Calculated properties

| compound | theory | remark | result |
|---|---|---|---|
| melt-quenched amorphous W₈₀Si₂₀ | r2SCAN meta-GGA | a learned potential made the glass | harmonic c_V at 500 K 0.159 kJ/(kg K); harmonic c_V at 600 K 0.160 kJ/(kg K) |
| amorphous Si53Al47 oxide | r2SCAN+rVV10 | a learned potential made the glass | harmonic c_V at 500 K 0.990 kJ/(kg K); harmonic c_V at 600 K 1.05 kJ/(kg K) |
| glassy SnO₂–MgO (71 mol% SnO₂, 29 mol% MgO) | r2SCAN+rVV10 | a learned potential made the glass | harmonic c_V at 100 K 0.167 kJ/(kg K); harmonic c_V at 150 K 0.259 kJ/(kg K); harmonic c_V at 200 K 0.332 kJ/(kg K); harmonic c_V at 250 K 0.387 kJ/(kg K); harmonic c_V at 300 K 0.427 kJ/(kg K); harmonic c_V at 400 K 0.478 kJ/(kg K) |
| glassy Ge₈Sb₂₂S₇₀ (at.%) | r2SCAN+rVV10 | a learned potential made the glass | harmonic c_V at 500 K 0.436 kJ/(kg K); harmonic c_V at 600 K 0.441 kJ/(kg K) |
| amorphous Ni45P23Si18Cu14 | r2SCAN meta-GGA | a learned potential made the glass | harmonic c_V at 100 K 0.258 kJ/(kg K); harmonic c_V at 150 K 0.357 kJ/(kg K); harmonic c_V at 200 K 0.414 kJ/(kg K); harmonic c_V at 250 K 0.448 kJ/(kg K); harmonic c_V at 300 K 0.469 kJ/(kg K); harmonic c_V at 400 K 0.492 kJ/(kg K) |
| glassy In₂O₃-Ga₂O₃-SnO₂ (molar ratio 40:26.7:33.3) | r2SCAN+rVV10 | a learned potential made the glass | harmonic c_V at 100 K 0.172 kJ/(kg K); harmonic c_V at 150 K 0.252 kJ/(kg K); harmonic c_V at 200 K 0.314 kJ/(kg K); harmonic c_V at 250 K 0.360 kJ/(kg K); harmonic c_V at 300 K 0.393 kJ/(kg K); harmonic c_V at 400 K 0.436 kJ/(kg K) |
| glassy ZnO-Ga₂O₃-In₂O₃ (molar ratio 55.1:26.8:18.1) | r2SCAN+rVV10 | a learned potential made the glass | harmonic c_V at 500 K 0.518 kJ/(kg K); harmonic c_V at 600 K 0.533 kJ/(kg K) |
| glassy Ge₁₉Si₂₂As₇Se₅₂ (at.%) | r2SCAN+rVV10 | a learned potential made the glass | harmonic c_V at 500 K 0.363 kJ/(kg K); harmonic c_V at 600 K 0.367 kJ/(kg K) |